{"compound": "Ga2CuAgSe4", "space_group": "No. 82", "system": "Ag-site Cd (CdAg), 1 in 4", "method": "optB86b-vdW", "theoretical highest occupied to lowest unoccupied eigenvalue gap [eV]": 0.000}
{"compound": "Al2Ga2InSb5", "space_group": "No. 160", "method": "LDA", "theoretical highest occupied to lowest unoccupied eigenvalue gap [eV]": 0.000}
{"compound": "In4Ga3AlN8", "space_group": "P3m1", "method": "PBEsol", "theoretical highest occupied to lowest unoccupied eigenvalue gap [eV]": 0.016}
{"compound": "BiNa3O4", "space_group": "No. 13", "system": "Na-site Hg (HgNa) (site 3 of 3), 1 in 12", "method": "optB88-vdW", "theoretical highest occupied to lowest unoccupied eigenvalue gap [eV]": 0.000}
{"compound": "Al6PAs3Sb2", "space_group": "No. 8", "system": "neutral As vacancy (VAs) (site 2 of 3), 36-atom cell", "method": "HSE03", "theoretical highest occupied to lowest unoccupied eigenvalue gap [eV]": 0.163, "largest on-site spin moment [μ_B]": 0.068}
{"compound": "potassium hexafluoroplatinate(IV)", "space_group": "No. 164", "system": "F-site O (OF), 8.33% O", "method": "HSE06@PBE", "theoretical highest occupied to lowest unoccupied eigenvalue gap [eV]": 2.288, "total magnetic moment per cell [μ_B]": 1, "largest on-site spin moment [μ_B]": 0.386}
{"compound": "B3 aluminum antimonide", "system": "neutral Sb vacancy (VSb), 32-atom cell", "method": "PBEsol", "theoretical highest occupied to lowest unoccupied eigenvalue gap [eV]": 0.000}
{"compound": "AgO4I", "space_group": "No. 121", "method": "PBE0", "theoretical highest occupied to lowest unoccupied eigenvalue gap [eV]": 2.445}
{"compound": "Cd2SSe", "space_group": "No. 160", "system": "Se-site P (PSe) (site 2 of 2), 12.5% P", "method": "LDA", "remark": "doubtful: the moment doesn't fit the electron count, so bands are partly filled on this k-mesh", "theoretical highest occupied to lowest unoccupied eigenvalue gap [eV]": 0.000, "theoretical max. energy gap near EF [eV]": 0.283}
{"compound": "MoSeTe", "space_group": "P3m1", "method": "optB88-vdW", "theoretical highest occupied to lowest unoccupied eigenvalue gap [eV]": 0.115}
{"compound": "YGa3In2N6", "space_group": "No. 156", "system": "N-site C (CN) (site 1 of 6), 16.7% C", "method": "B3LYP", "theoretical highest occupied to lowest unoccupied eigenvalue gap [eV]": 0.000}
{"compound": "SnSi9", "space_group": "No. 8", "system": "neutral Sn antisite on the Si site (SnSi) (site 9 of 9), 30-atom cell", "method": "PBEsol", "theoretical highest occupied to lowest unoccupied eigenvalue gap [eV]": 0.000}
{"compound": "SnSi4", "space_group": "No. 8", "system": "neutral Si vacancy (VSi) (site 5 of 8), 30-atom cell", "method": "PBEsol", "theoretical highest occupied to lowest unoccupied eigenvalue gap [eV]": 0.000}
{"compound": "Mo2SSe3", "space_group": "No. 156", "system": "neutral Mo vacancy (VMo) (next to 3 S and 3 Se), 24-atom cell", "method": "r²SCAN+D3(BJ)", "theoretical highest occupied to lowest unoccupied eigenvalue gap [eV]": 0.000}
{"compound": "Al2Ga3InAs6", "space_group": "No. 156", "system": "neutral Al self-interstitial (Al_i), 36-atom cell", "method": "AM05", "theoretical highest occupied to lowest unoccupied eigenvalue gap [eV]": 0.000}
{"compound": "BiSbSeTe2", "space_group": "No. 1", "method": "PBE+D3", "theoretical highest occupied to lowest unoccupied eigenvalue gap [eV]": 0.159}